Calculated properties

r2SCAN+U predicts that Cu2Ac2O5 in C2/m has a modulus of the Cu atomic spin moment with SO coupling of 0.54 μ_B. r2SCAN predicts that SnZn2Ti5 in I4/mmm has a modulus of the Ti atomic spin moment with SO coupling of 0.66 μ_B and a total spin magnetic moment with spin-orbit coupling of 2.71 μB per formula unit.